First-principles data

Task: estimate the PET-OMAD-S (machine-learned potential) result for BeZrSi (space group P63/mmc, #194).
Answer: third-law entropy at 298.15 K 55.44 J/(mol K)

Q: What does DFT (PBEsol) give for Y2ScAlN4 (space group R-3m, #166)?
A: The third-law entropy at 298.15 K is 143.68 J/(mol K).

Task: estimate the DFT (PBEsol) result for β-strontium disilicide (SrSi2) (space group I41/amd, #141).
Answer: third-law entropy at 298.15 K 88.71 J/(mol K)

Task: estimate the PET-OMAD-S (machine-learned potential) result for hexagonal-diamond germanium (Ge) (space group P63/mmc, #194) (pressurized to 3 GPa).
Answer: third-law entropy at 298.15 K 32.51 J/(mol K)
In the lab, Ge (cubic, Fd-3m) at ambient pressure shows a standard entropy of 31 J/(mol K).

Task: estimate the DFT (PBEsol) result for GaAlBP3 (space group P3m1, #156).
Answer: third-law entropy at 298.15 K 121.20 J/(mol K)

Task: estimate the PET-OMAD-S (machine-learned potential) result for AlBNP (space group P3m1, #156).
Answer: third-law entropy at 298.15 K 47.00 J/(mol K)

Q: What does PET-OMAD-S (machine-learned potential) give for hcp Mg (space group P63/mmc) (at 0.5 GPa)?
A: The third-law entropy at 298.15 K is 30.90 J/(mol K).
In the lab, Mg (hcp, P63/mmc) at ambient pressure shows a standard entropy of 32.7 J/(mol K) (298 K).

Q: What does PET-OMAD-S (machine-learned potential) give for In2PN (space group R3m)?
A: The third-law entropy at 298.15 K is 113.32 J/(mol K).

Task: estimate the PET-OMAD-S (machine-learned potential) result for Ga3P2Sb (space group P3m1, #156).
Answer: third-law entropy at 298.15 K 187.56 J/(mol K)

Q: What does PET-OMAD-S (machine-learned potential) give for RbLiSe (space group P4/nmm, #129)?
A: The third-law entropy at 298.15 K is 113.79 J/(mol K).

Q: What does DFT (PBEsol) give for Ga3NP2 (space group P3m1)?
A: The third-law entropy at 298.15 K is 148.98 J/(mol K).

Q: What does PET-OMAD-S (machine-learned potential) give for RhAl (space group P63/mmc)?
A: The third-law entropy at 298.15 K is 55.32 J/(mol K).

Task: estimate the DFT (PBEsol) result for B2AlAs3 (space group I-4m2, #119).
Answer: third-law entropy at 298.15 K 122.28 J/(mol K)

Task: estimate the DFT (PBEsol) result for Pd2In3 (space group P-3m1, #164).
Answer: third-law entropy at 298.15 K 209.30 J/(mol K)

Q: What does PET-OMAD-S (machine-learned potential) give for KScO2 (space group R-3m)?
A: The third-law entropy at 298.15 K is 83.48 J/(mol K).

Q: What does DFT (PBEsol) give for Pb2SnS2Se (space group P-3m1, #164)?
A: The third-law entropy at 298.15 K is 275.94 J/(mol K).